Simulation summary

Compound, Space group, Functional, Result
monoclinic PtZn₈Ga₂, C2/m, DFT (r2SCAN), 5d orbital population per Pt atom (occupied states) 9.4; EF-referenced center of mass of the occupied Pt 5d partial DOS -3.71 eV; 3d orbital population per Zn atom (occupied states) 10; EF-referenced center of mass of the occupied Zn 3d partial DOS -7.77 eV; 4s orbital population per Ga atom (occupied states) 1.7; EF-referenced center of mass of the occupied Ga 4s partial DOS -6.46 eV
Ba7Al4Sn9, Fmm2, DFT (r2SCAN), 5p orbital population per Sn atom (occupied states) 3.3; EF-referenced center of mass of the occupied Sn 5p partial DOS -2.23 eV
cubic La₃Cu₄Al₄, I-43m, DFT (r2SCAN), 3p orbital population per Al atom (occupied states) 2.4; EF-referenced center of mass of the occupied Al 3p partial DOS -2.48 eV
Ca8Bi5Sb, I-4, r2SCAN+rVV10, 6s orbital population per Bi atom (occupied states) 1.8; EF-referenced center of mass of the occupied Bi 6s partial DOS -9.98 eV; 6p orbital population per Bi atom (occupied states) 4.7; EF-referenced center of mass of the occupied Bi 6p partial DOS -1.35 eV; 5s orbital population per Sb atom (occupied states) 1.8; EF-referenced center of mass of the occupied Sb 5s partial DOS -8.38 eV
Sb, Pmma, r2SCAN+rVV10, 5s orbital population per Sb atom (occupied states) 1.8; EF-referenced center of mass of the occupied Sb 5s partial DOS -9.31 eV; 5p orbital population per Sb atom (occupied states) 3.2; EF-referenced center of mass of the occupied Sb 5p partial DOS -3.31 eV
hexagonal Mn₄AuGaC₂, P-6m2, DFT (r2SCAN), 3d orbital population per Mn atom (occupied states) 5.6; EF-referenced center of mass of the occupied Mn 3d partial DOS -3.10 eV; 5d orbital population per Au atom (occupied states) 9.7; EF-referenced center of mass of the occupied Au 5d partial DOS -4.86 eV; 4s orbital population per Ga atom (occupied states) 1.2; EF-referenced center of mass of the occupied Ga 4s partial DOS -6.92 eV
rhombohedral Cs₂NaIrF₆, R-3m, DFT (r2SCAN), 5p orbital population per Cs atom (occupied states) 5.9; occupied Cs 5p band center relative to the valence band maximum -7.66 eV; 5d orbital population per Ir atom (occupied states) 7.0; occupied Ir 5d band center relative to the valence band maximum -1.81 eV; 2p orbital population per F atom (occupied states) 5.7; occupied F 2p band center relative to the valence band maximum -4.75 eV
tetragonal MgTaN₂, I4₁/amd, DFT (r2SCAN), 5d orbital population per Ta atom (occupied states) 3.1; EF-referenced center of mass of the occupied Ta 5d partial DOS -4.76 eV; 2p orbital population per N atom (occupied states) 4.5; EF-referenced center of mass of the occupied N 2p partial DOS -5.01 eV
orthorhombic CsBeCrS₃, Cmcm, DFT (r2SCAN), 5p orbital population per Cs atom (occupied states) 6.0; occupied Cs 5p band center relative to the valence band maximum -8.08 eV; 3d orbital population per Cr atom (occupied states) 4.6; occupied Cr 3d band center relative to the valence band maximum -1.75 eV; 3p orbital population per S atom (occupied states) 4.8; occupied S 3p band center relative to the valence band maximum -2.28 eV
monoclinic Pt₃AuZn₆, P2₁/m, DFT (r2SCAN), 5d orbital population per Pt atom (occupied states) 9.3; EF-referenced center of mass of the occupied Pt 5d partial DOS -3.55 eV; 5d orbital population per Au atom (occupied states) 9.7; EF-referenced center of mass of the occupied Au 5d partial DOS -5.31 eV; 3d orbital population per Zn atom (occupied states) 10; EF-referenced center of mass of the occupied Zn 3d partial DOS -7.73 eV
NaZnCl3, C2/c, r2SCAN+rVV10, 3d orbital population per Zn atom (occupied states) 10; occupied Zn 3d band center relative to the valence band maximum -4.85 eV; 3p orbital population per Cl atom (occupied states) 5.7; occupied Cl 3p band center relative to the valence band maximum -1.28 eV
tetragonal LaRhGa₄Ge₂, P4/mmm, DFT (r2SCAN), 4s orbital population per Ga atom (occupied states) 1.1; EF-referenced center of mass of the occupied Ga 4s partial DOS -6.63 eV; 4p orbital population per Ga atom (occupied states) 1.9; EF-referenced center of mass of the occupied Ga 4p partial DOS -3.95 eV; 4s orbital population per Ge atom (occupied states) 1.3; EF-referenced center of mass of the occupied Ge 4s partial DOS -9.08 eV